First-principles data

ZnCsCl3 (C2/m) / r2SCAN+rVV10 / unit cell volume (20 atoms) 597.2 Å³ / volume per atom 29.86 Å³
MoWGe2Si2 (Cm) / PBE / unit cell volume 174.0 Å³ / number of formula units Z 2 / volume per atom 14.50 Å³
AlZn2NO2 (Cmc2_1) / PET-OMat-S (machine-learned potential) / unit cell volume (Z = 4) 281.3 Å³ / volume per atom 11.72 Å³
Na2Rb2SeTe (P4mm) / PET-OMAD-S (machine-learned potential) / unit cell volume (6 atoms) 200.3 Å³
Al2PtRh (Cmmm) / vdW-DF-cx / unit cell volume 110.6 Å³ / number of atoms in the cell 8
NbSi (Pnma) / r2SCAN / unit cell volume (8 atoms) 122.9 Å³
ScY3O6 (Cmc2_1) / r2SCAN / unit cell volume 539.2 Å³ / number of formula units Z 4 / volume per atom 13.48 Å³
TiCdBaSe4 (P2_1/m) / PBEsol / unit cell volume 385.6 Å³ / number of atoms in the cell 14